{"formula": "In2Sn5Bi2", "sg": "C2/m", "xc": "RPBE", "remark": "on (100)", "Cdl (RPBE) [μF/cm²]": 18.0, "potential of zero charge (RPBE) [V]": -0.94}